{"formula": "α-GeTe", "case": "ruthenium in an interstitial position", "xc": "r2SCAN+rVV10 with HSE06 band edges", "ZPL for capture of a valence-band hole (initial charge state -1) [eV]": 0.37, "relaxation energy for hole capture in charge state -1 [eV]": 0.14, "average phonon energy ⟨ħω⟩ for hole trapping at a defect of charge -1 [meV]": 12, "HR factor S, lower limit (h⁺ capture, charge state -1)": 11.4, "classical hole capture barrier (q = -1) [eV]": 0.09, "peak photon energy emitted if hole capture by the -1 charge state is radiative [eV]": 0.23}
{"formula": "Si-Sr-Sc-O-N glass (cation ratio Si:Sr:Sc = 69:19:12, N/(N+O) = 0.18)", "xc": "a learned potential", "ρ_mass [g/cc]": 3.027, "atom density [atoms/nm³]": 71.385, "average cation coordination": 4.729}
{"formula": "Pd2CuGe", "sg": "Cmcm", "xc": "r2SCAN", "elastic constant C11 [GPa]": 216, "elastic constant C12 [GPa]": 138, "elastic constant C13 [GPa]": 144, "elastic constant C22 [GPa]": 165, "elastic constant C23 [GPa]": 156, "elastic constant C33 [GPa]": 221}
{"formula": "NiAlSi", "sg": "R-3m", "xc": "r2SCAN", "main component Vzz of the EFG tensor at Al [×10²¹ V/m²]": -0.93, "Al quadrupolar asymmetry parameter ηQ": 0.00, "absolute value of eQV_zz/h at the aluminum nucleus [MHz]": 3.30, "frequency of the uppermost Al NQR line [MHz]": 0.990, "main component Vzz of the EFG tensor at Si [×10²¹ V/m²]": 0.32, "Si quadrupolar asymmetry parameter ηQ": 0.00}